| Compound | Symmetry | Functional | Unit cell volume [Å³] | Number of formula units Z |
|---|---|---|---|---|
| cubic PdAg3 | Pm-3m | PBEsol+SOC | 64.05 | 1 |